DFT results

Ce3Cs3Te8Th in R-3m was studied in r2SCAN+rVV10, where its absolute value of the spin moment μS at the Ce site (SOC included) equals 1.03 Bohr magnetons and its spin contribution to the total magnetic moment with SOC equals 2.98 μB per formula unit.
Within DFT (r2SCAN), CoNiPtTi in Pmmm is found to have an absolute value of the spin moment μS at the Ti site (SOC included) of 0.39 Bohr magnetons, an absolute value of the spin moment μS at the Co site (SOC included) of 1.23 Bohr magnetons, an absolute value of the spin moment μS at the Ni site (SOC included) of 0.27 Bohr magnetons and a spin contribution to the total magnetic moment with SOC of 0.89 μB per formula unit.
CoIrKS3 in P2_1/m was studied in DFT (r2SCAN), where its absolute value of the spin moment μS at the Co site (SOC included) equals 2.09 Bohr magnetons.
Within DFT (r2SCAN), CsCuF6Hg in Imma is found to have an absolute value of the spin moment μS at the Cu site (SOC included) of 1.15 Bohr magnetons.
CrGeO6Sn in P4_2nm was studied in r2SCAN+U, where its absolute value of the spin moment μS at the Cr site (SOC included) equals 1.77 Bohr magnetons and its spin contribution to the total magnetic moment with SOC equals 2.00 μB per formula unit.
C2IrN7Sr6 in P2_12_12 was studied in DFT (r2SCAN), where its absolute value of the spin moment μS at the Ir site (SOC included) equals 0.65 Bohr magnetons.
Cu3IrLa6O16Sr2 in C2/m was studied in r2SCAN+U, where its absolute value of the spin moment μS at the Cu site (SOC included) equals 0.62 Bohr magnetons, its absolute value of the spin moment μS at the Ir site (SOC included) equals 0.43 Bohr magnetons and its spin contribution to the total magnetic moment with SOC equals 1.86 μB per formula unit.
AlFe2Pt3 in Cmmm was studied in DFT (r2SCAN), where its absolute value of the spin moment μS at the Pt site (SOC included) equals 0.27 Bohr magnetons and its spin contribution to the total magnetic moment with SOC equals 7.16 μB per formula unit.